{"compound": "CdAlSbSe", "space_group": "R3m, no. 160", "method": "r2SCAN+rVV10 shifted to the HSE06 gap", "index of refraction at 589 nm for light polarized perpendicular to the c-axis": 3.10, "RI at 589 nm (along c)": 3.20}
{"compound": "Ba4CaSn3O12", "space_group": "Im-3m", "method": "r2SCAN", "mean atomic volume [Å3/atom]": 15}